Within AM05, Mg2LaTaO6 (R-3, No. 148) (remark: doubtful) is found to have a hole mass (harmonic mean over directions) of 2.580 m_e.
CaVAsO6 (P312, No. 149) was studied in GGA-PBEsol, where its hole mass (harmonic mean over directions) equals 3.061 m_e.
Li2LuYSe4 (P2/m, No. 10) was studied in r²SCAN, where its hole mass (harmonic mean over directions) equals 0.708 m_e.
Within rVV10, C18H8N4O2 (C2/m, No. 12) (+2% uniaxial strain along [100], other dimensions held) (remark: doubtful) is found to have a hole mass (harmonic mean over directions) of 1.865 m_e.
Within r²SCAN, Ca3N2 (P6_3/mmc, No. 194) is found to have a hole mass (harmonic mean over directions) of 1.693 m_e and a median energy of the optical transitions of 4.744 eV.
Within r2SCAN+rVV10, ordered HfS1.75Se0.25 (Cm, No. 8) is found to have a hole mass (harmonic mean over directions) of 0.762 m_e.
Within r2SCAN+D3(BJ), AuAlS2 (P4_2/m, No. 84) is found to have a hole mass (harmonic mean over directions) of 0.759 m_e and an energy relative to the R-3m structure of 118.5 meV/atom.
AgCdICl2 (Cm, No. 8) was studied in r²SCAN (remark: doubtful), where its hole mass (harmonic mean over directions) equals 0.919 m_e.
Within GGA-PBEsol, Cu2CdTiTe4 (I-42m, No. 121) is found to have a hole mass (harmonic mean over directions) of 0.421 m_e.
NaLaTi2O6 (R3, No. 146) was studied in vdW-DF-C09, where its hole mass (harmonic mean over directions) equals 2.541 m_e.
Within GGA-PBEsol, Rb2HgTe (Fm-3m, No. 225) is found to have a hole mass (harmonic mean over directions) of 0.623 m_e, a shear modulus (Hill average) of 8.99 GPa, a Young's modulus (Hill average) of 22.57 GPa, an elastic constant C11 of 22.88 GPa and an elastic constant C12 of 11.65 GPa.
Cs2N3Br (P4/mbm, No. 127) was studied in GGA-PBEsol (remark: doubtful), where its hole mass (harmonic mean over directions) equals 3.093 m_e.